Calculated properties

Q: What does DFT-r2SCAN give for an a-SiO2/mostly crystalline HfO2 interface with a 75/25 Y/Mg mixed-oxide layer (remark: a learned potential made the glass)?
A: The ΔVth is -0.417 V, the thickness increment Δt is 2.298 angstrom and the ΔE per cation vs. crystalline oxide is -0.009 eV.

Q: What does DFT-r2SCAN give for amorphous SiO2/largely crystalline HfO2 with an oxide layer of 50% Lu and 50% Sc (remark: a learned potential made the glass)?
A: The ΔVth is -0.151 V, the thickness increment Δt is 2.299 angstrom and the ΔE per cation vs. crystalline oxide is 0.236 eV.